Computed values

1. La3AgGeS7 (P63): r²SCAN conventional cell volume 561.4 Å³, number of formula units Z 2
2. TiPd2Ag4 (C2/m): r²SCAN unit cell volume 228.7 Å³, number of atoms in the cell 14
3. AlIn3NSb3 (R3m): GGA-PBEsol conventional cell volume (hexagonal axes, 24 atoms) 648.2 Å³
4. SnAgFrCl₄F₂ (No. 5): SOGGA unit cell volume (18 atoms) 519.3 Å³
5. TiHf₂C₃ (No. 164): DFT-LDA volume of the conventional unit cell 67.50 Å³, number of atoms in the cell 6, volume per atom 11.25 Å³
6. Ni₅MgP₂ (No. 71): SevenNet-0 (machine-learned potential) volume of the conventional unit cell 197.3 Å³, number of atoms in the cell 16, volume per atom 12.33 Å³
7. MoWSi₂ (No. 99): LAK unit-cell volume (4 atoms) 57.01 Å³, volume per atom 14.25 Å³
8. wurtzite indium mononitride: SCAN conventional cell volume (4 atoms) 62.37 Å³
9. BiBa₄Br₅ (No. 10): r2SCAN+rVV10 cell volume 399.1 Å³, number of formula units Z 1
10. In₈Zn₇MgP₈S₈ (No. 1): HSE volume of the unit cell 745.0 Å³, number of atoms in the cell 32
11. TiZr₃O (No. 221): HISS volume of the unit cell (5 atoms) 89.34 Å³, volume per atom 17.87 Å³
12. Ti₃HfSi₂Ge₂ (No. 6): GGA-PBE unit cell volume 129.3 Å³, number of formula units Z 1
13. BiCl₃ (bismuth(III) chloride) (No. 176): PET-MAD-S 1.6 (machine-learned potential) conventional cell volume (8 atoms) 207.6 Å³
14. Cu₂PdY₃ (No. 123): PET-MAD-S 1.6 (machine-learned potential) cell volume V 126.2 Å³, number of formula units Z 1, volume per atom 21.03 Å³
15. CuAg₂Mn₉O₁₆ (No. 21): PBE+U conventional cell volume 661.9 Å³, number of formula units Z 2
16. VMoO2 (R-3m): SevenNet-l3i5 (machine-learned potential) unit cell volume (hexagonal axes, 12 atoms) 127.3 Å³
17. MoCrTi₄N₆ (No. 12): CHGNet 0.3.0 (machine-learned potential) unit cell volume (24 atoms) 229.9 Å³
18. Ni(IO₃)₂·4H₂O (No. 14): r2SCAN+rVV10 volume of the conventional unit cell 428.0 Å³, number of formula units Z 2
19. CdMgSrP₂ (No. 156): r2SCANh conventional cell volume (Z = 1) 117.3 Å³, volume per atom 23.47 Å³
20. Sn₆Mn₆Nd (No. 71): r²SCAN unit cell volume (78 atoms) 1572 Å³
21. ZnRh₂MnSb (No. 129): GGA-PBEsol cell volume (Z = 2) 156.2 Å³
22. Zn3SeS2 (Cc): DFT-LDA unit cell volume 472.6 Å³, number of atoms in the cell 24
23. MnFeCu3Ni3 (P-4m2): PET-OMat-S (machine-learned potential) conventional cell volume (Z = 1) 93.18 Å³
24. Rb₂SeCl₄IBr (No. 107): GGA-PBEsol conventional cell volume (18 atoms) 552.9 Å³